DFT results

Calculations on CaMg2Pt3 [P4/mmm] with WC (remark: doubtful: it includes the strain energy of another functional's geometry) yield a formation energy per atom of -0.79 eV per atom.